Q: What does r²SCAN shifted to the HSE06 gap give for CuCdPtO4 (Imma, No. 74)?
A: The refractive index along the a axis at 589 nm is 2.48, the refractive index at 589 nm for light polarized along b is 2.58 and the refractive index along the c axis at 589 nm is 2.42.

Task: estimate the r²SCAN+rVV10 result for Ge3AsP2 (C2/m, No. 12).
Answer: heat of formation -0.03 eV atom⁻¹

Q: What does HSE06 + spin-orbit coupling give for n-type carriers in epsilon-VO(PO4) (Cc, No. 9)?
A: The S (600 K, doping 1e+18 cm⁻³) is -766 μV/K, the S (600 K, doping 1e+19 cm⁻³) is -568 μV/K, the S (600 K, doping 1e+20 cm⁻³) is -372 μV/K and the S (600 K, doping 1e+21 cm⁻³) is -190 μV/K.

Task: estimate the r2SCAN result for the (10-12) surface plane of Tc2Fe3Al4 (P-3m1, No. 164).
Answer: specific surface energy 2.02 J/m²

Task: estimate the r2SCAN result for ScNbO3 (P-3m1).
Answer: volume 10.8 Å³ per atom

Task: estimate the HSE06 + spin-orbit coupling result for SrAgP (P6_3/mmc, No. 194).
Answer: σ_a/τ (undoped, 600 K) 0.0016 ×10¹⁸ per Ω m s, σ_a/τ (undoped, 900 K) 0.067 ×10¹⁸ per Ω m s, undoped electrical conductivity over relaxation time along the c axis at 600 K 0.00033 ×10¹⁸ per Ω m s and undoped electrical conductivity over relaxation time along the c axis at 900 K 0.013 ×10¹⁸ per Ω m s

Task: estimate the r²SCAN+rVV10 result for KSe3 (C2).
Answer: E_hull 67 meV atom⁻¹, cohesive energy per atom 2.80 eV atom⁻¹ and density ρ 3.77 g/cm³

Q: What does HSE06 give for Cr2VNb2N5 (P1) (Cm order) (remark: doubtful: it includes the strain energy of another functional's geometry)?
A: The energy relative to the C2/m ordering is 9.738 meV atom⁻¹.

Q: What does r²SCAN + spin-orbit coupling give for MoSeS (P-3m1, No. 164) (remark: The undoped crystal's own electrons and holes change the coefficient by 10 μV/K or more up to 10¹⁹ per cm³ at 900 K, and the second set's often at heavier doping and lower temperature too. Those values hang on the gap, and on giving electrons and holes the same relaxation time. r2SCAN usually makes a gap too narrow. HSE06 gives these bands a gap of 1.29 eV)?
A: The n_i(600 K) is 4.2e+16 cm⁻³ and the n_i(900 K) is 1.3e+18 cm⁻³.

Task: estimate the r2SCAN result for SrMg2Cu (Cmcm, No. 63).
Answer: strontium electric field gradient (V_zz) 3.01 ×10²¹ V/m², EFG asymmetry parameter η at the Sr site 0.40, magnitude of the Sr quadrupole coupling constant 22.2 MHz, highest ν_NQR(Sr) 3.65 MHz, magnesium electric field gradient (V_zz) 0.89 ×10²¹ V/m² and EFG asymmetry parameter η at the Mg site 0.85

Task: estimate the r²SCAN+rVV10 result for WSe2(0001) on top of PrSF(001).
Answer: work of separation 0.299 J/m², minimum interfacial distance 3.59 Å and dipole-induced potential shift at the interface -0.0423 eV

Q: What does r2SCAN give for La2Zn (I4/mmm, No. 139)?
A: The ε_2 at 0.5 eV excluding the intraband (Drude) term is 48, the ε_2 at 0.75 eV excluding the intraband (Drude) term is 43, the ε_2 at 1 eV excluding the intraband (Drude) term is 36, the ε_2 at 1.25 eV excluding the intraband (Drude) term is 32, the ε_2 at 1.5 eV excluding the intraband (Drude) term is 29 and the ε_2 at 2 eV excluding the intraband (Drude) term is 25.

Q: What does HISS give for the (001) surface plane of NiAu2 (C2/m, No. 12) (13.4 Å film)?
A: The net spin moment is 0.33 μB/atom.

Q: What does r²SCAN+rVV10 shifted to the HSE06 gap give for C4N2S2BrCl (Pnma, No. 62)?
A: The refractive index along the a axis at 589 nm is 3.21, the refractive index at 589 nm for light polarized along b is 1.66 and the refractive index along the c axis at 589 nm is 2.30.

Task: estimate the r²SCAN+rVV10 with HSE06 band edges result for F-43m BAs(110) on Fd-3m MgAl2O4(110).
Answer: E_v(BAs) - E_v(MgAl2O4) 4.29 eV and E_c(BAs) - E_c(MgAl2O4) -1.23 eV

Task: estimate the r2SCAN result for Ti2Ta4Ga3C3 (C2/c).
Answer: number of electrons in occupied 3d states per Ti atom 2.8, E_F-referenced center of mass of the occupied Ti 3d partial DOS -2.69 eV, number of electrons in occupied 5d states per Ta atom 3.9, E_F-referenced center of mass of the occupied Ta 5d partial DOS -3.54 eV, number of electrons in occupied 4s states per Ga atom 1.2 and E_F-referenced center of mass of the occupied Ga 4s partial DOS -6.60 eV

Q: What does MACE-MPA-0 (machine-learned potential) give for Co2Au2GaSb (P-6m2, No. 187)?
A: The volume is 15.7 Å³ per atom.

Task: estimate the r²SCAN+U result for FeHfTaO6 (P4_2nm, No. 102).
Answer: conduction-band density-of-states effective mass 10 m₀, 300 K effective density of conduction-band states N_C 8e+20 cm⁻³, energy separation to the next conduction band of the same spin 0.00 eV, m_h 2.1 m₀, density of states effective mass of holes 2.1 m₀ and effective density of states at the valence band edge at 300 K 7.5e+19 cm⁻³

Task: estimate the r2SCAN result for YF3 (P63/m) (at 300 K).
Answer: frequency below which phonons contribute 50% of κ_L 70 1/cm and frequency below which phonons contribute 90% of κ_L 187 1/cm

Task: estimate the r2SCAN result for Sc2Nb3Si3 (Amm2, No. 38).
Answer: ε_2 at 0.5 eV excluding the intraband (Drude) term 48, ε_2 at 0.75 eV excluding the intraband (Drude) term 31, ε_2 at 1 eV excluding the intraband (Drude) term 40, ε_2 at 1.25 eV excluding the intraband (Drude) term 34, ε_2 at 1.5 eV excluding the intraband (Drude) term 28 and ε_2 at 2 eV excluding the intraband (Drude) term 23

Q: What does r²SCAN, from the optical spectrum give for CaNi5 (P6/mmm, No. 191)?
A: The plasma frequency of the Drude term is 4.48 eV.

Q: What does DD-RSH-CAM give for nitrogen on the sulfur site (N_S) in SrGaAlS4 (P4/nbm, No. 125)?
A: The trap level E_t − E_v (2+/3+) is 0.86 eV, the trap depth E_c − E_t (2+/3+) is 3.80 eV, the acceptor ionization energy (1−/0) is 2.14 eV and the trap depth E_c − E_t (1−/0) is 2.52 eV.

Q: What does r²SCAN+rVV10 give for a-(Al2O3)0.431(SiO2)0.462(La2O3)0.108 (remark: a learned potential made the glass; this method failed its lab check; its conductivities tend to be low)?
A: The thermal conductivity (Allen-Feldman, 300 K) is 0.974 W/m-K and the coefficient of thermal diffusivity at 300 K is 0.447 mm²/s.

Q: What does HSE06 give for Tl2SbBi (I-42d, No. 122)?
A: The N(E) within ~0.2 eV of E_F is 0.097 states/eV per atom.

Q: What does r²SCAN+rVV10 give for UH12C8O6 (P-1, No. 2)?
A: The B/G ratio is 1.78, the v_l is 4.38 km s⁻¹, the transverse wave speed c_T is 2.48 km s⁻¹, the mean sound speed is 2.76 km s⁻¹, the Debye temperature (Θ_D) is 397 K and the lower limit of lattice thermal conductivity is 1.2 W/m-K.

Q: What does r2SCAN give for beta-YAl3?
A: The mean interband ε″ (800–2500 nm) is 35.

Task: estimate the r2SCAN result for K2PuAs2O6 (C2/m).
Answer: E_hull 59 meV atom⁻¹, cohesive energy per atom 4.65 eV atom⁻¹, density ρ 4.48 g/cm³ and formation enthalpy with spin-orbit coupling -2.139 eV atom⁻¹

Q: What does r2SCAN give for the Mössbauer signal from 119Sn nuclei in La2Ir4ZnSn3 (P-4m2, No. 115)?
A: The ⟨δ⟩ relative to CaSnO3 or SnO2 is 1.53 mm/s.

Q: What does r2SCAN give for Zn4MnOS4 (Cm, No. 8) (at 600 K)?
A: The κ_L along a in a single 100 nm grain is 3.1 W/m-K, the lattice thermal conductivity κ_L of an individual 100 nm crystallite along the b axis is 3.2 W/m-K and the lattice thermal conductivity along the c axis within a single 100 nm grain is 2.9 W/m-K.

Q: What does HSE06 give for ZnTeO3 (Pnma, No. 62)?
A: The computed band-gap energy is 4.63 eV.

Q: What does r²SCAN+U+rVV10 give for Mn(O2)(OH)2·2H2O (P21/c)?
A: The maximum local magnetic moment is 2.51 μB, the net magnetization is 0.00 T and the energy of the lowest non-ferromagnetic order relative to the ferromagnetic state is -27.7 meV per magnetic atom.

Q: What does r2SCAN give for Sr2MnGe2OS6 (P-421m)?
A: The E_hull is 0.0 meV atom⁻¹, the cohesive energy per atom is 4.40 eV atom⁻¹ and the density ρ is 3.43 g/cm³.
Experimentally, it has a density of 3.45 g/cm³ (tetragonal, calculated from lattice parameters, X-ray).